DFT results

r²SCAN with HSE06 band edges gives antisite oxygen on the selenium sublattice (O$_\text{Se}$) in Bi2 O2 Se3 Sr2 in C2/m, no. 12 (Wyckoff position 4i (0.37, 0, 0.29)) (remark: further charges may be stable) a trap depth E$_{c}$ − E$_{t}$ (+2/0) of 1.67 eV, a trap level E$_{t}$ − E$_{v}$ (0/-2) of 1.29 eV and a trap depth E$_{c}$ − E$_{t}$ (0/-2) of 0.40 eV.
r²SCAN with HSE06 band edges gives an aluminum atom occupying a tin lattice site (Al$_\text{Sn}$) in O8 Sn3 Ti1 in Immm, no. 71 (Wyckoff 2b, (x, y, z) = (0, 0.5, 0.5)) a ZPL position for electron capture by a center of charge 0 of 3.01 eV, a relaxation energy E$_{rel}$ (electron capture, initial charge 0) of 1.14 eV, a mean energy of the phonons coupled to electron capture by a center of charge 0 of 54 meV, a lower-bound estimate of the Huang–Rhys parameter S for electron trapping in charge state 0 of 21.2, a classical ΔE$_{b}$ for nonradiative electron capture at charge 0 of 0.77 eV and an E$_{em}$ (radiative e⁻ capture, initial charge 0) of 1.87 eV.
LAK gives Ge1 Mg2 Pt1 Sr1 in I4mm, no. 107 a density of states N(E) averaged over approximately E$_{F}$ ± 0.4 eV of 0.399 states/eV per atom.
r²SCAN+rVV10 gives FrZnCmTe$_{3}$ in Cmcm, no. 63 a M$_{tot}$ of 0.00 μB per formula unit.
PET-OMat-S (machine-learned potential) predicts that Hg1 Li2 S2 Se2 Si1 in C2, no. 5 has a G$_{H}$ of 17.04 GPa, a Young's modulus (Voigt–Reuss–Hill average) of 44.17 GPa, a Poisson's ratio from the Hill-averaged bulk and shear moduli of 0.296, a polycrystalline longitudinal elastic wave velocity v$_{l}$ of 3.732 km/s, a polycrystalline shear wave velocity of 2.007 km/s and a Debye temperature (elastic) of 235.3 K.
SevenNet-0 (machine-learned potential) gives Ag5 Pt1 in C2/m, no. 12 a V/N of 17.6 Å3/atom.
r²SCAN shifted to the HSE06 gap+SOC gives Bi2 Rb3 Sc1 Se6 in C2/m, no. 12 a computed offset of the absorption onset above the band gap of 0.26 eV, a direct absorption edge (α = 10 μm⁻¹) of 2.07 eV, an α$_{dir}$(589 nm) of 15 per μm and a limiting efficiency of a 0.5-micrometre-thick solar cell based on the direct absorption spectrum of 21.4 %.
r2SCAN meta-GGA predicts that Ga1 Pd1 Pu1 in P6$_{3}$/mmc, no. 194 has an absolute value of the spin moment μ$_{S}$ at the Pu site (SOC included) of 4.71 Bohr magnetons.
HSE06 hybrid DFT gives Ag1 Cs1 O1 in I4/mmm, no. 139 an optical dielectric constant of 3.50, a real part of the refractive index of 1.87, a refractive index anisotropy (Δn) of 0.156, an electronic zero-frequency reflectivity R(0) of 0.092 and an α$_{el}$ of 8.53 Å³ per formula unit.
r²SCAN+U+rVV10 predicts that Be1 Cl6 K2 Mn1 in R32, no. 155 has a m$_{h}$* (ab plane) of 2.5 m₀.
r²SCAN+rVV10 predicts that C8H16MnN6O8 in P21/c has a principal EFG component V$_{zz}$ at the Mn site of 1.61 ×10²¹ V/m², a quadrupole asymmetry parameter for manganese of 0.74, an unsigned quadrupole coupling constant (QCC) of Mn of 12.9 MHz and a highest-frequency Mn NQR line of 3.55 MHz.
r²SCAN+rVV10 with HSE06 band edges gives Se on Cl's site in tetragonal BiOCl in P4/nmm (in the growth that favours it most) a formation energy with the Fermi level at midgap of 0.85 eV.
r2SCAN meta-GGA predicts that Ga1 Ru3 Y2 in P6$_{3}$/mmc, no. 194 has a site-resolved magnetic moment (Y) of -0.12 Bohr magnetons, a site-resolved magnetic moment (Ru) of 0.88 Bohr magnetons and a site-resolved magnetic moment (Ga) of -0.03 Bohr magnetons.
HSE06 hybrid DFT gives calcite CaCO3 in R-3c a computed smallest direct gap of 7.36 eV, a ρ$_{calc}$ of 2.68 g cm⁻³ and an energy relative to competing phases of -248 meV atom⁻¹. Experiment gives CaCO3 (R-3c) a density of 2.71 g/cm³ (calcite, 298 K).
r2SCAN meta-GGA predicts that C7 W2 Y5 in Cmmm, no. 65 has a DOS at the Fermi level (SOC included) of 0.18 per eV per atom and a cohesive energy E$_{c}$ including the spin-orbit interaction of 6.83 eV atom⁻¹.
r²SCAN+rVV10 predicts that Ga1 Sb1 Si1 in P$\bar{4}$2m, no. 111 has a net magnetic moment μ of 0.00 μB/atom.
r²SCAN+rVV10 predicts that O7 S1 Ti2 in I4/mcm, no. 140 has a net magnetic moment μ of 0.00 μB/atom.
r2SCAN meta-GGA predicts that Ag2 Ga1 Sc1 in Fm$\bar{3}$m, no. 225 has a bulk modulus B$_{0}$ of 102 GPa.
r²SCAN0 gives Ag2 Mg1 S4 Sn1 in P$\bar{4}$2m, no. 111 a V/N of 23.7 Å3/atom.
r²SCAN+rVV10 with HSE06 band edges predicts that a lanthanum atom occupying a calcium lattice site (La$_\text{Ca}$) in As1 Bi2 Ca6 P1 in P2$_{1}$/c, no. 14 (Wyckoff position 4e (0.25, 0.69, 0.05), at the chemical potential limit most favorable to the defect) (remark: further charges may be stable) has a charge-state +1 formation energy (E$_{F}$ at the VB maximum) of -0.15 eV, a charge-state -1 formation energy (E$_{F}$ at the VB maximum) of 2.90 eV and a charge-state -2 formation energy (E$_{F}$ at the VB maximum) of 4.72 eV.
r²SCAN+rVV10 gives Br8 Cu2 K1 V1 in P$\bar{1}$, no. 2 an avg. Bader vol. (K) of 22.6 Å^3, an avg. Bader vol. (Cu) of 14.3 Å^3, an avg. Bader vol. (V) of 9.5 Å^3 and an avg. Bader vol. (Br) of 34.2 Å^3.
HSE06 hybrid DFT predicts that an oxygen atom occupying a fluorine lattice site (O$_\text{F}$) in Ag1 F6 Sb1 in Ia$\bar{3}$, no. 206 (remark: further charges may be stable) has a trap level E$_{t}$ − E$_{v}$ (0/-1) of 1.67 eV and a trap depth E$_{c}$ − E$_{t}$ (0/-1) of 2.07 eV.
r²SCAN+rVV10 gives CuHg2GaSe4 in I-4 a shear elastic modulus of 19.9 GPa, a tensile modulus of 54.0 GPa, a Poisson coefficient of 0.35, a ρ$_{calc}$ of 7.07 g cm⁻³, a bulk modulus B of 61.8 GPa and an elastic anisotropy (universal index) of 1.1.
r²SCAN+rVV10 with HSE06 band edges predicts that niobium arsenide (001) (I4$_{1}$md) deposited on zirconia(001) (P4$_{2}$/nmc) (remark: this method failed a lab check: a barrier's change between two metals on one substrate) has a hole barrier height of 4.66 eV.